First-principles data

Au2 Cd2 O7 in Imma by r2SCAN → total magnetic moment 0.00 μB per formula unit
Cs3Hg2MnCl9 in R-3m by r2SCAN+rVV10 → total magnetic moment 0.00 μB per formula unit
HgFeRh4Al2 in P4/mmm by optB88-vdW (remark: another spin order may be lower) → total magnetic moment 4.42 μB per formula unit
Ca2 La1 O6 Ru1 in P-1 by B3PW91 (remark: not the ground state) → total magnetic moment 3.0 μB per formula unit
Ba1 Te2 in I4/mcm by r2SCAN+rVV10 → total magnetic moment 0.00 μB per formula unit
Ce1 Ir1 O6 Ra2 in Fm-3m by r2SCAN → total magnetic moment 1.0 μB per formula unit
Rh4NiCu in P3m1 by PBEsol (remark: another spin order may be lower) → total magnetic moment 1.53 μB per formula unit
Ca1 Cd1 P4 Si2 in Pc by HSE06 → total magnetic moment 0.00 μB per formula unit